Compound	Symmetry	Theory	Result
Ag2GeSiS4	Pmn2_1	DFT-r2SCAN	barrier height for polarisation switching, upper bound 141 meV/atom; upper limit on the depth of the polar energy well 141 meV/atom; upper limit on the intrinsic ferroelectric switching field Esw 37.7 MV/cm; energy of the nonpolar reference structure relative to the polar phase 141 meV/atom
YBO2Te	Cmc2_1	DFT-r2SCAN	barrier height for polarisation switching, upper bound 281 meV/atom; upper limit on the depth of the polar energy well 281 meV/atom; upper limit on the intrinsic ferroelectric switching field Esw 119 MV/cm; energy of the nonpolar reference structure relative to the polar phase 281 meV/atom
Ga7BN8	Cm	DFT-r2SCAN	barrier height for polarisation switching, upper bound 369 meV/atom; upper limit on the intrinsic ferroelectric switching field Esw 217 MV/cm; energy of the nonpolar reference structure relative to the polar phase 310 meV/atom